Simulation summary

| crystal | symmetry | method | result |
|---|---|---|---|
| Ga3In3As5Sb | Cm | GGA-PBE | volume of the conventional unit cell (24 atoms) 662.3 Å³; volume per atom 27.60 Å³ |
| Al4ScP5 | I-4 | B1WC | conventional cell volume (20 atoms) 424.8 Å³ |